Computed values

At the r2SCAN level, cubic LiBa2RuO6 [Fm-3m, No. 225] shows a TDDFT absorption depth at 30.4 nm of 20.2 nm, a TDDFT absorption depth at 58.4 nm of 4.5 nm, a R(30.4 nm) from TDDFT of 1.38 % and a R(58.4 nm) from TDDFT of 17.8 %.